Task: estimate the DFT-r2SCAN result for GaAgGeSe₄ (I4̄, no. 82).
Answer: clamped-ion permittivity ε∞ computed with the r2SCAN functional 7.10

Task: estimate the DFT-r2SCAN result for rhombohedral AlBiO₃ (R3c, no. 161).
Answer: clamped-ion permittivity ε∞ computed with the r2SCAN functional 5.43

Q: What does DFT-r2SCAN give for NaAsS₂ (P2₁/c, no. 14)?
A: The clamped-ion permittivity ε∞ computed with the r2SCAN functional is 5.27.

Task: estimate the DFT-r2SCAN result for antimonous chloride (P6₃/m, no. 176).
Answer: clamped-ion permittivity ε∞ computed with the r2SCAN functional 4.87

Task: estimate the DFT-r2SCAN result for AuLiF₂ (R3̄m, no. 166).
Answer: clamped-ion permittivity ε∞ computed with the r2SCAN functional 5.38

Task: estimate the DFT-r2SCAN result for CsRbNiF6 (F-43m).
Answer: clamped-ion permittivity ε∞ computed with the r2SCAN functional 2.24

Q: What does DFT-r2SCAN give for tin difluoride (Fdd2, no. 43)?
A: The clamped-ion permittivity ε∞ computed with the r2SCAN functional is 3.08.

Q: What does DFT-r2SCAN give for SnSiO₄ (I4₁/a, no. 88)?
A: The clamped-ion permittivity ε∞ computed with the r2SCAN functional is 4.01.

Task: estimate the DFT-r2SCAN result for CuYBaTe₃ (Cmcm, no. 63).
Answer: clamped-ion permittivity ε∞ computed with the r2SCAN functional 7.98

Q: What does DFT-r2SCAN give for indium orthoniobate (P2/c, no. 13)?
A: The clamped-ion permittivity ε∞ computed with the r2SCAN functional is 4.83.

Q: What does DFT-r2SCAN give for caesium nitrate (Pmmn, no. 59)?
A: The clamped-ion permittivity ε∞ computed with the r2SCAN functional is 2.48.

Q: What does DFT-r2SCAN give for hexagonal Y2O2S (P-3m1)?
A: The clamped-ion permittivity ε∞ computed with the r2SCAN functional is 4.72.

Q: What does DFT-r2SCAN give for ScAuK₂I₆ (P4/mmm, no. 123)?
A: The clamped-ion permittivity ε∞ computed with the r2SCAN functional is 5.34.

Task: estimate the DFT-r2SCAN result for cotunnite-type barium diiodide.
Answer: clamped-ion permittivity ε∞ computed with the r2SCAN functional 4.09

Task: estimate the DFT-r2SCAN result for MgTl₂I₂Cl₂ (I4/mmm, no. 139).
Answer: clamped-ion permittivity ε∞ computed with the r2SCAN functional 4.69

Q: What does DFT-r2SCAN give for NaSbBr₂F₂ (P1̄, no. 2)?
A: The clamped-ion permittivity ε∞ computed with the r2SCAN functional is 3.55.